Simulation summary

According to DFT-r2SCAN, Mo9NiSi6 in I-42m has a conventional cell volume of 445.8 Å³ and a number of atoms in the cell of 32. According to DFT-r2SCAN, Ca$_{2}$Pd$_{2}$Pt$_{2}$P$_{3}$ in No. 119 has a conventional cell volume (Z = 2) of 321.5 Å³. At the DFT-PBEsol level, Ag$_{2}$ZrWO$_{6}$ in No. 148 shows a conventional cell volume (hexagonal axes, Z = 3) of 365.9 Å³. According to DFT-r2SCAN, CaAlSiH in P3m1 has a conventional cell volume (4 atoms) of 69.76 Å³. At the r2SCAN+rVV10 level, Cs2PoS2 in Cmc21 shows a conventional cell volume (Z = 4) of 705.0 Å³ and a volume per atom of 35.25 Å³. At the DFT-PBEsol level, defect chalcopyrite CdGa2Te4 in I-4 shows a conventional cell volume of 439.3 Å³ and a number of formula units Z of 2. At the MS-PBEl level, HfPdAuAl in F-43m shows a conventional cell volume of 269.5 Å³ and a number of atoms in the cell of 16. According to MACE-MPA-0 (machine-learned potential), Cd$_{5}$S$_{3}$Se$_{2}$ in No. 160 has a conventional cell volume (hexagonal axes) of 834.6 Å³ and a number of formula units Z of 3. According to MACE-MPA-0 (machine-learned potential), Ta4VCo5 in P4/mmm has a conventional cell volume of 137.0 Å³ and a number of formula units Z of 1. At the DFT-HSE06 level, CsCl-type ThBi shows a conventional cell volume (2 atoms) of 60.33 Å³. According to DFT-r2SCAN, Y$_{5}$Se$_{2}$S$_{5}$ in No. 12 has a conventional cell volume of 571.7 Å³ and a number of atoms in the cell of 24. According to DFT-PBEsol, Ga$_{4}$B$_{2}$As$_{3}$Sb$_{3}$ in No. 156 has a conventional cell volume of 268.4 Å³ and a number of atoms in the cell of 12.